Simulation summary

Formula, Space group, measured, Theory, B_0 [GPa]
Sr2AgF8, Immm, -, r²SCAN, 61
Ca8N3P2, "C2/m, monoclinic", -, r²SCAN, 51
Ca4Hg3Bi intermetallic, "I4/mmm, tetragonal", -, r²SCAN, 40
VCrIr3Mn3 intermetallic, "P-6m2, hexagonal", -, MACE-MPA-0 (machine-learned potential), 186
Ag3TaSe2S2, Cmm2, -, r2SCAN+rVV10, 25
calcium aluminum oxide (Ca3AlO), "Pm-3m, cubic", -, r²SCAN, 55
Mg2CoSn, P63/mmc, -, r²SCAN, 72
C10H24Mn2O14, P-1, -, r2SCAN+rVV10, 26
Ca2InGa2 intermetallic, "Cmmm, orthorhombic", -, r²SCAN, 42
MgNiGeO4, Imma, -, r2SCAN+U, 192
Ni2Rh2Zn intermetallic, "C2/m, monoclinic", -, r²SCAN, 206
lanthanum platinum rhodium phosphide (La2PtRhP2), "P-6m2, hexagonal", -, SevenNet-l3i5 (machine-learned potential), 113
BaCaPd4In2, P-6m2, -, r²SCAN, 53
NbPt12Ga3 intermetallic, "P4/mmm, tetragonal", -, r²SCAN, 241
CoNi7Cu4, P-3m1, -, r²SCAN, 197
yttrium germanide (Y3Ge7), "Cmmm, orthorhombic", -, r²SCAN, 79
CaIn intermetallic, "Pm-3m, cubic", -, r2SCAN+rVV10, 40
GeS2, "P4_2/nmc, tetragonal", GeS2 (amorphous): bulk modulus = 13.5 GPa, r2SCAN+rVV10, 35
FInO3Sr2, "P4/nmm, tetragonal", -, r²SCAN, 101
Ba3LiNb4O15Ru, "Cm, monoclinic", -, r²SCAN, 108
CuFe2S2Se2Tl, "P2, monoclinic", -, r²SCAN, 22
Sc4Ni3Ru intermetallic, "P4/mmm, tetragonal", -, r²SCAN, 124
strontium titanium antimonide (SrTiSb2), "R-3m, rhombohedral", -, PET-OMAD-S (machine-learned potential), 55
FeCo4Ni7 intermetallic, "P-1, triclinic", -, r²SCAN, 215
Mn3O14P4Zn, "P2_1/c, monoclinic", -, r2SCAN+U, 92
Br2C12Pr, "Fmmm, orthorhombic", -, r2SCAN+rVV10, 95
InAl3P2Sb2, C2, -, PET-OMAD-S (machine-learned potential), 62
aluminum titanium oxide (AlTi3O6), "Cc, monoclinic", -, r²SCAN, 199
Mg3ZnO4, Cm, -, r²SCAN, 130
MoS7SeTa3, "R3m, rhombohedral", -, r2SCAN+rVV10, 54
ScHf4O9(OH), Pca21, -, r²SCAN, 190
strontium gallium bismuth arsenide (SrGa2BiAs), "C2/m, monoclinic", -, r2SCAN+rVV10, 49